compound & space group & method & remark & result \\
\hline
Ca2Ni7 & R-3m, rhombohedral & DFT-r2SCAN & - & conventional cell volume (hexagonal axes, Z = 6) 751.7 Å³; volume per atom 13.92 Å³ \\
LaRu2SiC & Cmcm, orthorhombic & DFT-r2SCAN & - & conventional cell volume 321.2 Å³; number of atoms in the cell 20; volume per atom 16.06 Å³ \\
PtPdNi2Si4 & Pm, monoclinic & DFT-PBEsol & - & conventional cell volume (Z = 1) 106.0 Å³ \\
Nb5Sb & Cmmm, orthorhombic & PET-OMat-S (machine-learned potential) & - & conventional cell volume 224.9 Å³; number of atoms in the cell 12; volume per atom 18.74 Å³ \\
YRuGe & Pnma & DFT-r2SCAN & - & conventional cell volume 223.7 Å³; number of formula units Z 4 \\
α-Th2Fe7 & - & DFT-r2SCAN & - & conventional cell volume (Z = 4) 575.3 Å³; volume per atom 15.98 Å³ \\
Ga4Al4N5P3 & Pm, monoclinic & MACE-MPA-0 (machine-learned potential) & - & conventional cell volume 227.9 Å³; number of atoms in the cell 16 \\
Y2GaS & Cmcm, orthorhombic & r2SCAN+rVV10 & - & conventional cell volume (Z = 4) 356.0 Å³ \\
AgCrTe2 & Cm, monoclinic & DFT-PBEsol & not the ground state & conventional cell volume (8 atoms) 197.2 Å³ \\
KH & Fm-3m, cubic & PET-OMAD-S (machine-learned potential) & - & conventional cell volume 176.2 Å³; number of formula units Z 4; volume per atom 22.03 Å³ \\
LiPbSn2 & P4/mmm, tetragonal & DFT-r2SCAN & - & conventional cell volume (4 atoms) 102.7 Å³; volume per atom 25.67 Å³ \\
Cu3Ag3Al2 & Pmm2 & DFT-PBEsol & - & conventional cell volume (Z = 1) 113.6 Å³ \\
Ba2ThHfO6 & I4/m, tetragonal & DFT-r2SCAN & - & conventional cell volume (20 atoms) 328.2 Å³ \\
Ti3Ag & Pm-3m, cubic & PET-OMat-S (machine-learned potential) & - & conventional cell volume (Z = 1) 68.66 Å³ \\
LaLuAl2O6 & I-42m, tetragonal & DFT-PBE & - & conventional cell volume (20 atoms) 213.3 Å³ \\
SrSnO3 & P6_3mc, hexagonal & MACE-MPA-0 (machine-learned potential) & - & conventional cell volume (Z = 2) 173.4 Å³ \\
MgZnSe2 & P1, triclinic & SG4 & - & conventional cell volume 193.4 Å³; number of atoms in the cell 8 \\
Zr10CrW & P-1, triclinic & DFT-PBEsol & - & conventional cell volume (Z = 1) 246.9 Å³; volume per atom 20.58 Å³ \\
Au5PdSn2 & Pmm2, orthorhombic & DFT-r2SCAN & - & conventional cell volume (Z = 1) 147.8 Å³ \\
Co4Ni4Ge3Si5 & Pm, monoclinic & MACE-MPA-0 (machine-learned potential) & - & conventional cell volume (16 atoms) 198.9 Å³ \\
Ta2V & I4/mmm & PET-MAD-S 1.6 (machine-learned potential) & - & conventional cell volume (6 atoms) 100.0 Å³ \\
YPt2Ge2 & P4/nmm & SOGGA11 & - & conventional cell volume (Z = 2) 188.3 Å³ \\
LaMgGeI & R-3m & r2SCAN+D3(BJ) & - & conventional cell volume (hexagonal axes, 24 atoms) 751.9 Å³; volume per atom 31.33 Å³ \\
CuO & P42/mnm & DFT (LDA) & - & conventional cell volume (Z = 4) 89.89 Å³ \\
Y2LaNi & P4mm, tetragonal & DFT-PBEsol & - & conventional cell volume 104.5 Å³; number of atoms in the cell 4 \\
BaAg2Se2 & I4/mmm, tetragonal & DFT-PBE & - & conventional cell volume 255.3 Å³; number of atoms in the cell 10 \\
MgCuAgI4 & Aem2, orthorhombic & DFT-HSE06 & - & conventional cell volume (28 atoms) 1017 Å³; volume per atom 36.33 Å³ \\
WMoCr & Amm2, orthorhombic & DFT-r2SCAN & - & conventional cell volume (Z = 4) 173.4 Å³ \\
magnesite (MgCO3) & R-3c, rhombohedral & DFT-PBEsol & - & conventional cell volume (hexagonal axes) 278.5 Å³; number of atoms in the cell 30; volume per atom 9.283 Å³ \\
CdHg2Se3 & Cmc2_1, orthorhombic & r2SCAN0 & - & conventional cell volume (24 atoms) 689.4 Å³; volume per atom 28.72 Å³ \\
WTi2VS8 & Cmm2, orthorhombic & PET-MAD-S 1.6 (machine-learned potential) & - & conventional cell volume (24 atoms) 447.4 Å³ \\
LuMoO4 & C2/c, monoclinic & r2SCAN+rVV10 & - & conventional cell volume (24 atoms) 278.6 Å³ \\